hexagonal SrPd₂Al₉ (P6/mmm) by r2SCAN -> E_form -0.4 eV atom⁻¹
rock-salt SrSe, interstitial selenium, defect formation energy minimized over growth conditions by r2SCAN+rVV10 with HSE06 band edges -> defect formation energy at the valence band maximum (q = +2) 1.36 eV, defect formation energy at the valence band maximum (q = +1) 1.52 eV, defect formation energy at the valence band maximum (q = 0) 1.88 eV, defect formation energy at the valence band maximum (q = -2) 7.83 eV